First-principles data

Y$_3$In$_4$Al$_2$ [C2/m] was studied in PBEsol, where its unit-cell volume (18 atoms) equals 410.8 Å³. TiSnSi$_2$O$_8$ [P$\bar{4}$m2] was studied in LDA, where its unit-cell volume equals 249.6 Å³ and its number of formula units Z equals 1. Ga2VSe4 [P-3m1] was studied in r2SCAN+rVV10, where its unit-cell volume equals 163.7 Å³, its number of formula units Z equals 1 and its volume per atom equals 23.38 Å³. Within r2SCAN, Ag7CrO12 [F-43m] is found to have a unit-cell volume of 1005 Å³ and a number of formula units Z of 4. Within PET-OMat-S (machine-learned potential), Hf$_2$V$_2$CN$_3$ [Pmm2] is found to have a unit-cell volume (Z = 1) of 84.34 Å³. NaCa$_3$TaO$_6$ [R$\bar{3}$c] was studied in r2SCAN, where its unit-cell volume (hexagonal axes, 66 atoms) equals 856.0 Å³ and its volume per atom equals 12.97 Å³. Mg$_2$Pt$_5$Ge [Cmmm] was studied in r2SCAN, where its unit-cell volume (Z = 2) equals 241.0 Å³. Within r2SCAN, LaCo9Ge4 [I4/mcm] is found to have a unit-cell volume of 748.2 Å³ and a number of atoms in the cell of 56. Within r2SCAN, BaScAuTe3 [P21/m] is found to have a unit-cell volume of 377.3 Å³, a number of atoms in the cell of 12 and a volume per atom of 31.45 Å³. Gd$_2$N [P$\bar{3}$m1] was studied in r2SCAN, where its unit-cell volume (Z = 1) equals 67.41 Å³. Within HSE06+D3, C$_6$H$_6$AlIO$_2$ [P$\bar{1}$] is found to have a unit-cell volume (Z = 2) of 396.8 Å³. Within r2SCAN, Ag2ZnSiS2Se2 [Fmm2] is found to have a unit-cell volume of 717.0 Å³ and a number of formula units Z of 4. CaCuCl$_4$ [I4/mcm] was studied in PET-OMat-S (machine-learned potential), where its unit-cell volume (Z = 4) equals 559.6 Å³. Ba$_2$IrRhSb$_2$F$_2$ [P$\bar{4}$m2] was studied in r2SCAN, where its unit-cell volume (Z = 1) equals 182.5 Å³. B$_2$SeS [P2$_1$3] was studied in HSE06, where its unit-cell volume equals 197.1 Å³, its number of formula units Z equals 4 and its volume per atom equals 12.32 Å³. Within HSE06, AlB2-type CrB$_2$ [P6/mmm] (remark: doubtful) is found to have a unit-cell volume (Z = 1) of 23.81 Å³.